With PBE+U, we obtain for YHgCr$_3$O$_8$ [P6$_3$mc] a volume of the unit cell (26 atoms) of 330.7 Å³. Calculations on CuFeO$_3$ [R-3] with r2SCAN+U yield a volume of the unit cell (hexagonal axes) of 293.4 Å³, a number of formula units Z of 6 and a volume per atom of 9.780 Å³. Calculations on YSc$_3$Al$_4$Ge$_4$ [Cm] with r2SCAN yield a volume of the unit cell of 444.3 Å³, a number of atoms in the cell of 24 and a volume per atom of 18.51 Å³. With MACE-MPA-0 (machine-learned potential), we obtain for TiNi$_4$In$_3$ [I4/mmm] a volume of the unit cell of 240.9 Å³, a number of atoms in the cell of 16 and a volume per atom of 15.06 Å³. With MACE-MPA-0 (machine-learned potential), we obtain for PbGeTi$_2$O$_6$ [P4/mmm] a volume of the unit cell (10 atoms) of 121.9 Å³. Calculations on IrOsO$_2$Br$_4$ [C2/m] with optB86b-vdW yield a volume of the unit cell (16 atoms) of 334.4 Å³ and a volume per atom of 20.90 Å³. With PET-OMAD-S (machine-learned potential), we obtain for LiF [Fm-3m] a volume of the unit cell of 64.12 Å³, a number of atoms in the cell of 8 and a volume per atom of 8.015 Å³. With r2SCAN, we obtain for Rh$_2$Hf$_3$O$_9$ [C2/c] a volume of the unit cell of 666.4 Å³ and a number of atoms in the cell of 56. Calculations on matlockite PbClF with PBEsol yield a volume of the unit cell of 119.0 Å³, a number of atoms in the cell of 6 and a volume per atom of 19.84 Å³. Calculations on stannite Cu$_2$ZnSnSe$_4$ with LDA yield a volume of the unit cell of 352.8 Å³ and a number of atoms in the cell of 16. Calculations on NiPdTe$_6$ [R-3] with r2SCAN+rVV10 yield a volume of the unit cell (hexagonal axes) of 591.6 Å³, a number of atoms in the cell of 24 and a volume per atom of 24.65 Å³. Calculations on SrCaPt$_2$O$_6$ [C2/m] with r2SCAN yield a volume of the unit cell of 477.7 Å³, a number of formula units Z of 4 and a volume per atom of 11.94 Å³. Calculations on Hf$_3$C$_2$O [P-3m1] with r2SCAN yield a volume of the unit cell of 74.28 Å³ and a number of formula units Z of 1. With HSE06, we obtain for Mg$_3$Ga$_4$O$_9$ [C2/m] a volume of the unit cell (64 atoms) of 651.5 Å³. Calculations on LaRu$_2$B$_2$ [Fddd] with PBE yield a volume of the unit cell (40 atoms) of 609.2 Å³. Calculations on Zr$_2$TiSiO$_8$ [Cmmm] with PBE yield a volume of the unit cell of 267.8 Å³ and a number of formula units Z of 2.